Simulation summary

- Ta4MnFe3 [P4/mmm]: r2SCAN Fermi-level DOS projected onto Ta 5d orbitals (per eV per Ta atom) 0.48, Fermi-level DOS projected onto Mn 3d orbitals (per eV per Mn atom) 0.32, Fermi-level DOS projected onto Fe 3d orbitals (per eV per Fe atom) 0.43
- Ir3Si2Y [No. 74]: r2SCAN Fermi-level DOS projected onto Y 4d orbitals (per eV per Y atom) 0.21, Fermi-level DOS projected onto Ir 5d orbitals (per eV per Ir atom) 0.22, Fermi-level DOS projected onto Si 3p orbitals (per eV per Si atom) 0.12
- Ba2CuPt3Si4 [No. 115]: r2SCAN Fermi-level DOS projected onto Ba 5d orbitals (per eV per Ba atom) 0.57, Fermi-level DOS projected onto Pt 5d orbitals (per eV per Pt atom) 0.30, Fermi-level DOS projected onto Cu 3d orbitals (per eV per Cu atom) 0.20, Fermi-level DOS projected onto Si 3p orbitals (per eV per Si atom) 0.62
- Ba3TaNb4O15 [P4/mbm]: r2SCAN Fermi-level DOS projected onto Ba 5d orbitals (per eV per Ba atom) 0.009, Fermi-level DOS projected onto Ta 5d orbitals (per eV per Ta atom) 0.14, Fermi-level DOS projected onto Nb 4d orbitals (per eV per Nb atom) 0.38, Fermi-level DOS projected onto O 2p orbitals (per eV per O atom) 0.012